Calculated properties

Task: estimate the vdW-DF2 result for HfZrGa₂ (space group I4₁md, No. 109) (remark: doubtful: it includes the strain energy of another functional's geometry).
Answer: relative energy vs. I-4m2 ordering -2.275 meV atom⁻¹